When F incorporated on the Te sublattice (F_{Te}) in monoclinic Rb2Hg2SnTe4 [C2/m, no. 12] (Wyck. 4i, x/a = 0.49, y/b = 0, z/c = 0.25) is calculated with HSE06, the transition level above valence band (+1/-1) is 0.30 eV and the transition level below conduction band (+1/-1) is 0.45 eV.

We ran HSE06 on Hf incorporated on the Si site (Hf_{Si}) in amorphous SiN1.333 (averaged over sites) (remark: this method failed its lab check in oxides; a learned potential made the glass; the carrier often lies away from the defect) and found that its transition level above valence band (+1/0) is 0.49 eV, its transition level below conduction band (+1/0) is 3.72 eV, its transition level above valence band (0/-1) is 3.11 eV and its transition level below conduction band (0/-1) is 1.10 eV.

When Zn incorporated on the Sc sublattice (Zn_{Sc}) in C-type Sc2O3 (crystallographic site 8a located at 0, 0, 0) is calculated with r2SCAN with HSE06 band edges, the transition level above valence band (0/-1) is 1.23 eV and the transition level below conduction band (0/-1) is 4.47 eV.

We ran HSE06 on Nb incorporated on the Zr sublattice (Nb_{Zr}) in scheelite-type ZrGeO4 and found that its transition level above valence band (+1/0) is 3.38 eV and its transition level below conduction band (+1/0) is 2.40 eV.

We ran HSE06 on Ge vacancy in GeTa2O6 [Cc] and found that its transition level above valence band (0/-1) is 0.91 eV, its transition level below conduction band (0/-1) is 2.39 eV, its transition level above valence band (-1/-2) is 0.99 eV and its transition level below conduction band (-1/-2) is 2.31 eV.

We ran r2SCAN with HSE06 band edges on a Mg vacancy defect (Vac_{Mg}) in orthorhombic MgSiAsP [I212121, no. 24] (remark: further charges may be stable) and found that its transition level above valence band (+2/+1) is 0.17 eV, its transition level below conduction band (+2/+1) is 1.72 eV, its transition level above valence band (+1/0) is 0.41 eV, its transition level below conduction band (+1/0) is 1.48 eV, its transition level above valence band (0/-1) is 0.63 eV and its transition level below conduction band (0/-1) is 1.26 eV.

We ran r2SCAN+rVV10 with HSE06 band edges on O on P's site in Sr3P4 [Fdd2] (site 16b at 0.09 0.17 0.99) (remark: further charges may be stable) and found that its transition level above valence band (+1/-1) is 0.70 eV and its transition level below conduction band (+1/-1) is 0.79 eV.

We ran r2SCAN with HSE06 band edges on In incorporated on the Cd sublattice (In_{Cd}) in monoclinic Cu2CdSiSe3S [Cm, no. 8] and found that its transition level above valence band (+1/0) is 1.46 eV, its transition level below conduction band (+1/0) is 0.21 eV, its transition level above valence band (0/-1) is 1.55 eV and its transition level below conduction band (0/-1) is 0.13 eV.

When Si on Al's site in InAlSb2 [P-4m2] is calculated with r2SCAN+rVV10 with HSE06 band edges, the transition level above valence band (+1/0) is 1.05 eV and the transition level below conduction band (+1/0) is 0.21 eV.

We ran HSE06 on the Hf–O complex (Hf_{Si}–O_{i}) in alpha-quartz SiO2 [P3221, no. 154] (remark: Hf_Si–O_i(+1) is lower with its parts further apart) and found that its transition level above valence band (+2/+1) is 1.16 eV, its transition level below conduction band (+2/+1) is 6.63 eV, its transition level above valence band (+1/0) is 1.42 eV and its transition level below conduction band (+1/0) is 6.36 eV.

We ran DD-RSH-CAM on a vanadium antisite on the Mg site in brannerite-type MgV2O6 and found that its transition level above valence band (+1/0) is 3.06 eV and its transition level below conduction band (+1/0) is 2.32 eV.

When a N vacancy defect (Vac_{N}) in zinc-blende GaN [F-43m, no. 216] is calculated with r2SCAN with HSE06 band edges, the transition level above valence band (+3/+2) is 0.14 eV, the transition level below conduction band (+3/+2) is 2.87 eV, the transition level above valence band (+2/+1) is 0.29 eV, the transition level below conduction band (+2/+1) is 2.71 eV, the transition level above valence band (+1/0) is 2.82 eV and the transition level below conduction band (+1/0) is 0.18 eV.

When a S antisite on the Bi site (S_{Bi}) in monoclinic AcBi3S6 [P21/m, no. 11] (Wyckoff 2e, x = 0.34, y = 0.25, z = 0.9) is calculated with r2SCAN+rVV10 with HSE06 band edges (remark: further charges may be stable), the transition level above valence band (+1/-1) is 1.11 eV and the transition level below conduction band (+1/-1) is 0.93 eV.

We ran r2SCAN+rVV10 with HSE06 band edges on Br incorporated on the S sublattice (Br_{S}) in monoclinic PtP2S6 [C2, no. 5] (4c position, (x, y, z) = (0.24, -0.0, 0.76)) and found that its transition level above valence band (+1/0) is 0.96 eV, its transition level below conduction band (+1/0) is 0.96 eV, its transition level above valence band (0/-1) is 1.77 eV and its transition level below conduction band (0/-1) is 0.14 eV.

We ran HSE06 on an O vacancy defect (Vac_{O}) in tetragonal BaPr2Sc2O7 [P42/mnm, no. 136] (Wyckoff 8j, x = 0.31, y = 0.31, z = 0.29) (remark: further charges may be stable; 4f levels left out) and found that its transition level above valence band (+2/+1) is 3.13 eV, its transition level below conduction band (+2/+1) is 2.05 eV, its transition level above valence band (+1/0) is 4.00 eV and its transition level below conduction band (+1/0) is 1.18 eV.

When a Cu antisite on the Ba site (Cu_{Ba}) in trigonal BaCu2GeS4 [P3121, no. 152] is calculated with HSE06, the transition level above valence band (-1/-3) is 2.31 eV and the transition level below conduction band (-1/-3) is 0.08 eV.